{"formula": "MgZnS2", "sg": "P-4m2, No. 115", "case": "temperature: 300, mass of: Zn, mass: 24.3", "xc": "Boltzmann equation in r2SCAN, with Zn's mass set to 24.3", "directionally averaged κ_L at room temperature from the r2SCAN phonon BTE with one element's mass altered [W/(m K)]": 34.31, "largest principal value of the r2SCAN BTE lattice thermal conductivity tensor at room temperature with the mass of one element artificially altered [W/(m K)]": 35.74, "lowest directional κ_L at room temperature (r2SCAN, phonon BTE, mass of one element altered) [W/(m K)]": 31.44, "κ_L,max/κ_L,min at room temperature (r²SCAN, BTE, mass of one element modified)": 1.14, "mean phonon thermal conductivity of the isotopically pure crystal at room temperature from the Boltzmann transport equation in r2SCAN, with the mass of one element altered [W/(m K)]": 36.20, "r²SCAN BTE mode-averaged phonon linewidth normalized by frequency at room temperature with mass substitution on one element [%]": 0.64}